## Li<sub>4</sub>GeO<sub>4</sub> in #63, Li<sub>Ge</sub> center
r²SCAN with HSE06 band edges results
unpaired-electron count n<sub>unp</sub> at a net charge of -1: 2
unpaired-electron count n<sub>unp</sub> at a net charge of -2: 1
unpaired-electron count n<sub>unp</sub> at a net charge of -3: 0.00

## Ba<sub>2</sub>LaBiO<sub>6</sub> in #12, Va<sub>Ba</sub> center
r²SCAN with HSE06 band edges results
unpaired-electron count n<sub>unp</sub> at a net charge of +4: 0.00
unpaired-electron count n<sub>unp</sub> at a net charge of +2: 0.00
unpaired-electron count n<sub>unp</sub> at a net charge of +1: 1
unpaired-electron count n<sub>unp</sub> at a net charge of 0: 0.00
unpaired-electron count n<sub>unp</sub> at a net charge of -2: 0.00

## In<sub>2</sub>Te<sub>5</sub>(I) in #9, Va<sub>Te</sub> center, 4a site at (0.49, 0.27, 0.74)
r²SCAN+rVV10 with HSE06 band edges results
remark: further charges may be stable
unpaired-electron count n<sub>unp</sub> at a net charge of 0: 0.00
unpaired-electron count n<sub>unp</sub> at a net charge of -1: 1

## SrYF<sub>5</sub> in #15, Li<sub>Sr</sub> center
r²SCAN with HSE06 band edges results
remark: further charges may be stable
unpaired-electron count n<sub>unp</sub> at a net charge of 0: 1
unpaired-electron count n<sub>unp</sub> at a net charge of -1: 0.00

## Zn2GaO2N in Cmc21, Mg on Ga's site
r²SCAN with HSE06 band edges results
unpaired-electron count n<sub>unp</sub> at a net charge of 0: 1
unpaired-electron count n<sub>unp</sub> at a net charge of -1: 0.00

## BN in #216, Va<sub>N</sub> center
r²SCAN with HSE06 band edges results
remark: further charges may be stable
unpaired-electron count n<sub>unp</sub> at a net charge of +3: 0.00
unpaired-electron count n<sub>unp</sub> at a net charge of +2: 1
unpaired-electron count n<sub>unp</sub> at a net charge of +1: 0.00
unpaired-electron count n<sub>unp</sub> at a net charge of -3: 0.00

## CdSiAsP in #24, Va<sub>P</sub> center
r²SCAN with HSE06 band edges results
remark: further charges may be stable
unpaired-electron count n<sub>unp</sub> at a net charge of +3: 0.00
unpaired-electron count n<sub>unp</sub> at a net charge of +1: 0.00
unpaired-electron count n<sub>unp</sub> at a net charge of 0: 1
unpaired-electron count n<sub>unp</sub> at a net charge of -1: 0.00
unpaired-electron count n<sub>unp</sub> at a net charge of -2: 1

## orthorhombic Sc<sub>2</sub>W<sub>3</sub>O<sub>12</sub>, Mg<sub>Sc</sub> center
r²SCAN with HSE06 band edges results
unpaired-electron count n<sub>unp</sub> at a net charge of +1: 0.00
unpaired-electron count n<sub>unp</sub> at a net charge of 0: 1
unpaired-electron count n<sub>unp</sub> at a net charge of -1: 0.00

## BiMg<sub>2</sub>O<sub>2</sub>(PO<sub>4</sub>) in #62, Cl<sub>O</sub> center, Wyckoff 8d, x = 0.0, y = 0.5, z = 0.83
r²SCAN with HSE06 band edges results
unpaired-electron count n<sub>unp</sub> at a net charge of +1: 0.00
unpaired-electron count n<sub>unp</sub> at a net charge of 0: 1
unpaired-electron count n<sub>unp</sub> at a net charge of -1: 0.00

## SrSnV2O8 in C2/c, Si on V's site
r²SCAN with HSE06 band edges results
unpaired-electron count n<sub>unp</sub> at a net charge of +1: 0.00
unpaired-electron count n<sub>unp</sub> at a net charge of 0: 1
unpaired-electron count n<sub>unp</sub> at a net charge of -1: 0.00

## CuAu-ordered Ga<sub>0.5</sub>Al<sub>0.5</sub>As in #115, As<sub>Ga</sub> center
r²SCAN with HSE06 band edges results
unpaired-electron count n<sub>unp</sub> at a net charge of +2: 0.00
unpaired-electron count n<sub>unp</sub> at a net charge of +1: 1
unpaired-electron count n<sub>unp</sub> at a net charge of 0: 0.00

## La<sub>2</sub>Si<sub>2</sub>O<sub>7</sub> in #1, La<sub>i</sub> center
r²SCAN with HSE06 band edges results
unpaired-electron count n<sub>unp</sub> at a net charge of +3: 0.00
unpaired-electron count n<sub>unp</sub> at a net charge of +2: 1
unpaired-electron count n<sub>unp</sub> at a net charge of +1: 0.00
unpaired-electron count n<sub>unp</sub> at a net charge of 0: 1